Computed values

Crystal & Symmetry & Functional & Result \\
\hline
Be1 O3 Zn2 & #36 & GGA-PBE & unit-cell volume 244.8 Å³; number of atoms in the cell 24; volume per atom 10.20 Å³ \\
Co2 Ga1 W1 & #123 & MACE-MPA-0 (machine-learned potential) & unit-cell volume (4 atoms) 49.45 Å³ \\
Pd2 Sr2 Zn1 & #15 & r²SCAN & volume of the conventional unit cell (Z = 4) 480.0 Å³; volume per atom 24.00 Å³ \\
Nb1 Se8 Ti2 V1 & #47 & GGA-PBE & unit cell volume (Z = 1) 273.1 Å³ \\
hexagonal diamond silicon & #194 & GGA-PBEsol & conventional cell volume 80.22 Å³; number of atoms in the cell 4 \\
Ba2 Nd1 O6 Sb1 & #148 & r²SCAN & unit cell volume (hexagonal axes, Z = 3) 474.9 Å³ \\
Cr1 Ir1 & #123 & GGA-PBEsol & cell volume (Z = 1) 25.47 Å³ \\
Hf2 O8 Ti1 V1 & #21 & GGA-PBEsol & volume of the conventional unit cell 297.3 Å³; number of atoms in the cell 24; volume per atom 12.39 Å³ \\
β-diniobium nitride & - & HSE06 & unit cell volume (Z = 3) 119.0 Å³; volume per atom 13.23 Å³ \\
NaCl-type ytterbium phosphide & - & GGA-PBEsol & cell volume V 167.8 Å³; number of formula units Z 4 \\
monoclinic gallium(III) sulfide & - & r²SCAN & conventional cell volume 439.4 Å³; number of atoms in the cell 20 \\
Cl6 Li1 Mg1 Y1 & #163 & r²SCAN & cell volume V 428.6 Å³; number of formula units Z 2 \\
O9 Ti1 V3 & #15 & r²SCAN & unit cell volume (Z = 4) 800.8 Å³ \\
magnesium metasilicate post-perovskite & #63 & GGA-PBEsol & volume of the conventional unit cell 163.5 Å³; number of formula units Z 4; volume per atom 8.175 Å³ \\
Ga1 In2 Sb3 & #119 & GGA-PBE & unit cell volume 407.8 Å³; number of formula units Z 2 \\
MoO$_{3}$ (molybdenum(VI) oxide) & #167 & GGA-PBEsol & volume of the unit cell (hexagonal axes, Z = 6) 312.7 Å³ \\
Ca1 Sn1 Zn1 & #194 & r²SCAN & volume of the conventional unit cell 150.5 Å³; number of atoms in the cell 6; volume per atom 25.08 Å³ \\
AcAlTe2 & P21/m & LDA & volume of the conventional unit cell (Z = 2) 237.1 Å³ \\
K3 Mo1 O6 Sr2 & #12 & r2SCAN+U & conventional cell volume (24 atoms) 388.8 Å³ \\
Cd1 Hg3 Te4 & #38 & PET-MAD-S 1.6 (machine-learned potential) & unit cell volume 567.1 Å³; number of formula units Z 2 \\
TiAl3-type NbGa$_{3}$ & - & GGA-PBE & volume of the conventional unit cell 129.2 Å³; number of atoms in the cell 8 \\
Ta2WVC4 & Pmm2 & GGA-PBEsol & unit cell volume (8 atoms) 84.13 Å³ \\
Nb1 Ti1 Zn2 & #123 & r2SCAN+D3(BJ) & unit cell volume 60.64 Å³; number of atoms in the cell 4; volume per atom 15.16 Å³ \\
Pt1 S6 Sn2 & #164 & SCAN+rVV10 & cell volume V (Z = 1) 195.7 Å³; volume per atom 21.75 Å³ \\